First-principles data

Crystal & Symmetry & Theory & Remark & Result & experimental value \\
\hline
HfCo$_{2}$Ge & Cmcm, No. 63 & r²SCAN & - & energy above hull (E$_{hull}$) 49 meV atom⁻¹; cohesive energy (E$_{coh}$) 5.35 eV/atom; calculated density 10.8 g/cm³; formation energy with SOC -0.425 eV/atom & - \\
PuAgBr$_{4}$ & C2/m, No. 12 & r²SCAN+rVV10 & - & energy above hull (E$_{hull}$) 46 meV atom⁻¹; cohesive energy (E$_{coh}$) 3.52 eV/atom; calculated density 6.00 g/cm³; formation energy with SOC -1.369 eV/atom & - \\
CeCs$_{2}$S$_{2}$Cl$_{2}$ & I4/mmm, No. 139 & r²SCAN+rVV10 & - & energy above hull (E$_{hull}$) 79 meV atom⁻¹; cohesive energy (E$_{coh}$) 4.24 eV/atom; calculated density 3.67 g/cm³ & - \\
Fr2Mg3F8 & C2/m & r²SCAN & - & energy above hull (E$_{hull}$) 48 meV atom⁻¹; calculated density 4.88 g/cm³; formation energy with SOC -3.501 eV/atom & - \\
C18H20N4O8 & P-1 & r²SCAN+rVV10 & - & energy above hull (E$_{hull}$) 334 meV atom⁻¹; cohesive energy (E$_{coh}$) 4.80 eV/atom; calculated density 1.57 g/cm³ & - \\
NpNa$_{2}$CsI$_{8}$ & P2/m, No. 10 & r²SCAN+U & - & energy above hull (E$_{hull}$) 84 meV atom⁻¹; calculated density 4.24 g/cm³ & - \\
UMnCl$_{6}$ & P$\bar{3}$1c, No. 163 & r²SCAN+U+rVV10 & - & energy above hull (E$_{hull}$) 40 meV atom⁻¹; calculated density 3.80 g/cm³; formation energy with SOC -1.873 eV/atom & - \\
NH$_{4}$Ge$_{3}$O$_{8}$B & P$\bar{1}$, No. 2 & r²SCAN & - & energy above hull (E$_{hull}$) 7 meV atom⁻¹; cohesive energy (E$_{coh}$) 4.74 eV/atom; calculated density 3.44 g/cm³ & - \\
IrNa$_{3}$Cl$_{7}$ & Cm, No. 8 & r²SCAN+rVV10 & - & energy above hull (E$_{hull}$) 82 meV atom⁻¹; cohesive energy (E$_{coh}$) 3.25 eV/atom; calculated density 2.85 g/cm³; formation energy with SOC -1.425 eV/atom; cohesive energy E$_{c}$ including the spin-orbit interaction 3.17 eV/atom & - \\
Sr2GaWO6 & P21/c & r²SCAN+U & - & energy above hull (E$_{hull}$) 28 meV atom⁻¹; calculated density 7.16 g/cm³ & - \\
SbAsP$_{2}$ & Cm, No. 8 & r²SCAN+rVV10 & - & energy above hull (E$_{hull}$) 69 meV atom⁻¹; cohesive energy (E$_{coh}$) 3.17 eV/atom; calculated density 4.61 g/cm³; formation energy with SOC 0.066 eV/atom & - \\
CuZnV2O7 & C2 & r²SCAN & - & energy above hull (E$_{hull}$) 3 meV atom⁻¹; cohesive energy (E$_{coh}$) 5.21 eV/atom; calculated density 3.92 g/cm³ & - \\
IBrCl$_{2}$ & P$\bar{1}$, No. 2 & r²SCAN+rVV10 & - & energy above hull (E$_{hull}$) 1 meV atom⁻¹; cohesive energy (E$_{coh}$) 1.64 eV/atom; calculated density 3.70 g/cm³; formation energy with SOC -0.253 eV/atom & - \\
BiTmSr$_{2}$O$_{6}$ & R$\bar{3}$, No. 148 & r²SCAN & 4f levels left out & energy above hull (E$_{hull}$) 13 meV atom⁻¹; calculated density 7.37 g/cm³; formation energy with SOC -2.658 eV/atom & - \\
RuCs$_{3}$F$_{7}$ & P4/mbm, No. 127 & r²SCAN & - & energy above hull (E$_{hull}$) 0.0 meV atom⁻¹; cohesive energy (E$_{coh}$) 3.98 eV/atom; calculated density 4.67 g/cm³ & - \\
α-AlF$_{3}$ & - & r²SCAN & - & energy above hull (E$_{hull}$) 0.0 meV atom⁻¹; cohesive energy (E$_{coh}$) 5.43 eV/atom; calculated density 3.24 g/cm³ & cohesive energy = 510 kcal/mol (298 K), density = 3.197 g/cm³ (293 K) \\
PuIn$_{2}$CsBr$_{6}$ & P1, No. 1 & r²SCAN+U & - & energy above hull (E$_{hull}$) 44 meV atom⁻¹; calculated density 4.33 g/cm³ & - \\
Ta2CoIrGe2 & Pm & r²SCAN & - & energy above hull (E$_{hull}$) 29 meV atom⁻¹; cohesive energy (E$_{coh}$) 6.48 eV/atom; calculated density 12.69 g/cm³; formation energy with SOC -0.560 eV/atom & - \\
CaFeO2I & C2/m & r²SCAN+U & - & energy above hull (E$_{hull}$) 28 meV atom⁻¹; calculated density 3.98 g/cm³; formation energy with SOC -2.061 eV/atom & - \\
AuI & P4$_{2}$/ncm, No. 138 & r²SCAN+rVV10 & - & energy above hull (E$_{hull}$) 4 meV atom⁻¹; cohesive energy (E$_{coh}$) 2.66 eV/atom; calculated density 8.43 g/cm³; formation energy with SOC 0.005 eV/atom & cohesive energy = 2.6 eV per atom (heats of formation), density = 8.25 g/cm³ (tetragonal), formation enthalpy = 0.2 kcal/mol, or 0.0043 eV/atom (298 K) \\
ScGdO$_{3}$ & R$\bar{3}$, No. 148 & r²SCAN & - & energy above hull (E$_{hull}$) 73 meV atom⁻¹; cohesive energy (E$_{coh}$) 7.04 eV/atom; calculated density 6.22 g/cm³ & ScGdO3 (perovskite, Pnma): density = 6.638 g/cm³ (from unit-cell volume) \\
BiO$_{2}$ & Pnna, No. 52 & r²SCAN & - & energy above hull (E$_{hull}$) 1 meV atom⁻¹; cohesive energy (E$_{coh}$) 3.75 eV/atom; calculated density 8.96 g/cm³; formation energy with SOC -0.940 eV/atom & - \\
ZrPbO$_{3}$ & Cm, No. 8 & r²SCAN & - & energy above hull (E$_{hull}$) 38 meV atom⁻¹; cohesive energy (E$_{coh}$) 6.11 eV/atom; calculated density 7.89 g/cm³; formation energy with SOC -2.645 eV/atom & ZrPbO3 (Pbam): density = 8.3 g/cm³ \\
InGeO$_{3}$ & P$\bar{3}$1m, No. 162 & r²SCAN & - & energy above hull (E$_{hull}$) 82 meV atom⁻¹; cohesive energy (E$_{coh}$) 4.63 eV/atom; calculated density 5.36 g/cm³ & - \\